Simulation summary

formula & space group & method & result \\
\hline
Cs$_{2}$ZrO$_{3}$ & Cmcm, No. 63 & PBE & unit cell volume (Z = 4) 537.4 Å³; volume per atom 22.39 Å³ \\
FeCu$_{2}$Ga$_{4}$ & I4/mmm, No. 139 & SG4 & unit cell volume (Z = 2) 192.8 Å³ \\
EuLiTeF & P4/nmm & r2SCAN & unit cell volume (Z = 2) 173.3 Å³ \\
ordered In$_{0.625}$Ga$_{0.375}$Te & C2, No. 5 & PET-OMAD-S (machine-learned potential) & unit cell volume 939.5 Å³; number of atoms in the cell 32; volume per atom 29.36 Å³ \\
V$_{6}$WGe & Pm$\bar{3}$, No. 200 & GAM & unit cell volume (8 atoms) 110.6 Å³ \\
B2 CaCd & Pm-3m & PBE & unit cell volume 56.38 Å³; number of atoms in the cell 2 \\
Zn$_{3}$S$_{2}$Te & P3m1, No. 156 & LDA & unit cell volume 126.9 Å³; number of formula units Z 1 \\
K2LaTa5O15 & P4/mbm & r2SCAN & unit cell volume 623.3 Å³; number of formula units Z 2 \\
hedenbergite (CaFeSi$_{2}$O$_{6}$) & - & r²SCAN+U & unit cell volume (40 atoms) 452.4 Å³; volume per atom 11.31 Å³ \\
In$_{2}$Al$_{2}$NP$_{3}$ & Amm2, No. 38 & r2SCAN & unit cell volume 320.5 Å³; number of formula units Z 2 \\
Tl$_{10}$SeI$_{8}$ & P1, No. 1 & PBE & unit cell volume 882.6 Å³; number of formula units Z 1 \\
Al$_{4}$P$_{3}$N & P$\bar{4}$3m, No. 215 & PBEsol & unit cell volume 138.8 Å³; number of formula units Z 1 \\